formula & symmetry & system & theory & remark & result & experiment \\
\hline
YAl2InN4 & C2/m & - & SevenNet-0 (machine-learned potential) & - & ΔH_f -0.86 eV/atom & - \\
cubic Cs₂LiSmBr₆ (cesium lithium samarium bromide) & Fm3̄m, #225 & - & r2SCAN+rVV10 & 4f levels left out & distance to the convex hull 0.0 meV atom⁻¹; ρ_calc 4.44 g/cc & - \\
tetragonal CuAl₃As₂Se₂ & P4̄m2, #115 & conduction-band electrons & HSE06+SOC & - & S at carrier concentration 1e+18 cm⁻³ and T = 900 K -631 uV/K; S at carrier concentration 1e+19 cm⁻³ and T = 900 K -434 uV/K; S at carrier concentration 1e+20 cm⁻³ and T = 900 K -243 uV/K; S at carrier concentration 1e+21 cm⁻³ and T = 900 K -97 uV/K & - \\
4H-SiC & - & Sb diffusing interstitially, q = +3 & r2SCAN & - & barrier to migration along the (0 0 1) plane 3.79 eV; upper bound to the energy barrier for migration in three dimensions 4.04 eV & - \\
orthorhombic CaFe₄O₆ (calcium iron oxide) & Cmcm, #63 & - & r2SCAN & - & θ_CW -340 K & - \\
Li2CdSiO4 & Pmn21 & - & r2SCAN & signs depend on the cell's orientation & linear EO (Pockels) coefficient r33 1.30 pm/V; linear EO (Pockels) coefficient r23 -0.82 pm/V; linear EO (Pockels) coefficient r13 -0.60 pm/V; linear EO (Pockels) coefficient r42 -0.54 pm/V; linear EO (Pockels) coefficient r51 -0.10 pm/V & - \\
rhombohedral Pb₃CdSnS₅ (lead cadmium tin sulfide) & R3m, #160 & - & HSE06 & - & a-axis length 4.121 Å; lattice parameter c 50.52 Å; ρ_calc 6.793 g/cc; ⟨d_NN⟩ 2.889 Å & - \\
monoclinic ordered CrSn₀.₅Ge₀.₅O₄ & C2/m, #12 & - & r2SCAN+SOC & - & net spin magnetization 0.38 T & - \\
orthorhombic LaInOSe₂ & Aem2, #39 & - & r2SCAN & - & hole effective mass along the b axis 0.89 m_0; c-axis hole effective mass 0.97 m_0; hole effective mass along a 5.3 m_0 & - \\
Hf3GeO8 & P-43m & interstitial Ge & HSE06 & - & (4+/2+) CTL above the VBM 3.32 eV; (4+/2+) CTL below the CBM 2.78 eV; (2+/0) CTL above the VBM 3.63 eV; (2+/0) CTL below the CBM 2.48 eV; acceptor ionization energy (0/-) 4.15 eV; (0/-) CTL below the CBM 1.96 eV & - \\
cubic TaFe₄Ga intermetallic & F4̄3m, #216 & - & r2SCAN & - & saturation magnetic polarisation J_s 1.17 T; spin polarisation P(E_F) 22 % & - \\
trigonal CaZn₂As₂ (calcium zinc arsenide) & P3̄m1, #164 & self-trapped hole (STH) & r2SCAN & no self-trapped carrier was found & E_ST 0.00 eV & - \\
orthorhombic MgCN₂ & Pnma, #62 & - & r2SCAN & - & stiffness matrix element C44 38.3 GPa; stiffness matrix element C55 73.3 GPa; stiffness matrix element C66 45.3 GPa & - \\
hexagonal Rb₂Si₄O₉ & P6₃/m, #176 & conduction-band electrons & HSE06+SOC & - & S at carrier concentration 1e+18 cm⁻³ and T = 900 K -529 uV/K; S at carrier concentration 1e+19 cm⁻³ and T = 900 K -333 uV/K; S at carrier concentration 1e+20 cm⁻³ and T = 900 K -152 uV/K & - \\
monoclinic Tl₂Sc₂SnSe₆ (thallium scandium tin selenide) & C2/m, #12 & Sn-119 Moessbauer spectrometry & r2SCAN+rVV10 & - & Sn isomer shift δ (vs. CaSnO₃ or SnO₂) 1.38 mm/s; quadrupole splitting ΔE_Q of Sn 0.25 mm/s; main component V_zz of the EFG tensor at Sn -2.92 ×10²¹ V/m²; Sn quadrupolar asymmetry parameter η_Q 0.50 & - \\
trigonal LiTlOsCl₆ (lithium thallium osmium chloride) & P3̄1c, #163 & - & r2SCAN+rVV10 & - & conduction-band effective mass parallel to the ab plane 49 m_0 & - \\
triclinic ordered Sr₀.₅Ca₀.₅Zr₄P₆O₂₄ & P1̄, #2 & - & r2SCAN & - & electron density-of-states effective mass 8.7 m_0; conduction-band effective DOS at room temperature 6.4e+20 per cm³; energy offset of the second conduction band from the first 0.04 eV; hole effective mass 27 m_0; density of states effective mass of holes 20 m_0; N_V (300 K) 2.2e+21 per cm³ & - \\
Ru3ZnSi2 & P4/mmm & - & LAK & doubtful: it includes the strain energy of another functional's geometry & ΔH_f -0.48 eV/atom & - \\
MgFeScO4 & Imma & at 300 K & r2SCAN+U & - & phonon frequency below which 50% of the heat is carried 88 cm⁻¹; phonon frequency below which 90% of the heat is carried 221 cm⁻¹ & - \\
orthorhombic BiVO₄ (bismuth vanadium oxide) & Cmcm, #63 & - & optPBE-vdW & - & E_onset (α = 10 μm⁻¹) 2.698 eV; reflectance R at λ = 589 nm 20.41 %; refractive index n (λ = 589 nm) 2.648; optical extinction coefficient at a wavelength of 589 nm 0.003; refractive index n (λ = 193 nm) 1.827; optical extinction coefficient at a wavelength of 193 nm 2.020 & BiVO4 (phase not stated): refractive index = 2.45 (at 670 nm, mean index) \\
triclinic KCu₂CrCl₈ (potassium copper chromium chloride) & P1̄, #2 & - & r2SCAN+U+rVV10 & - & first-neighbor distance r(Cu–Cl) 2.29 Å; first-neighbor distance r(Cr–Cl) 2.34 Å; first-neighbor distance r(K–Cl) 3.22 Å & - \\
trigonal ZnHfF₆ (zinc hafnium fluoride) & P3̄1c, #163 & - & r2SCAN & - & ΔH_f -3.55 eV/atom & - \\
C6H12N2O4Pd & P-1 & - & r2SCAN+SOC & - & valence-band spin splitting 0.00 meV; valence-band spin-splitting coefficient α 0.00 eV Å; conduction-band spin splitting 0.00 meV; spin-splitting strength α in the conduction band 0.00 eV Å & - \\
triclinic ordered Ba₃In₂As₀.₅P₃.₅ & P1, #1 & - & DD-r2SCANH & - & calculated band gap 2.01 eV & - \\
trigonal Y₃PS₂ (112̄0) & P3̄m1, #164 & 3.9 Å film & r2SCAN & - & work function φ 2.63 eV & - \\
wurtzite AlN & P6₃mc, #186 & C-for-Al substitution (CAl) & DD-RSH-CAM & - & zero-phonon transition energy for hole capture by the q = 0 defect 4.53 eV; lattice relaxation energy for hole capture by the 0 charge state 1.40 eV; average phonon energy ⟨ħω⟩ for hole trapping at a defect of charge 0 80 meV; lower bound on the electron–phonon coupling strength (Huang–Rhys S) for hole capture at defect charge 0 17.6; classical activation energy for non-radiative capture of a hole by the defect with charge 0 1.74 eV; peak photon energy emitted if hole capture by the 0 charge state is radiative 3.12 eV & - \\
tetragonal V₆MoRu intermetallic & P4/mmm, #123 & - & SevenNet-0 (machine-learned potential) & - & c44 18.42 GPa; polycrystalline Poisson's ratio ν (Hill average) 0.451 & - \\
monoclinic UB₄O₈ & C2/c, #15 & - & r2SCAN+U shifted to the HSE06 gap & - & long-wavelength index of refraction 1.87; optical permittivity ε_opt 3.51; refractive index n (λ = 589 nm) 1.90; long-wavelength birefringence 0.055; Δn at 589 nm 0.069; Abbe number (ν_d) 38 & - \\
half-Heusler ZrCoBi(110)/cubic Rb₂S(110) heterointerface & - & - & r2SCAN+rVV10 with HSE06 band edges & - & VBO (ZrCoBi relative to Rb₂S) 2.23 eV; CBO (ZrCoBi relative to Rb₂S) 0.56 eV & - \\
tetragonal Ti₂V₁₀W₃Ag₅ intermetallic & P4/mmm, #123 & - & r2SCAN & - & V/N 15.1 Å3/atom & - \\
triclinic Ba₈Bi₆O₂₁ (barium bismuth oxide) & P1̄, #2 & - & r2SCAN & - & mean atoms-in-molecules (AIM) basin volume for Ba 23.9 Å3; mean atoms-in-molecules (AIM) basin volume for Bi 14.0 Å3; mean atoms-in-molecules (AIM) basin volume for O 15.0 Å3 & - \\
Cs2KLuI6 & Fm-3m & - & r2SCAN+rVV10 & - & calculated band gap 3.92 eV & - \\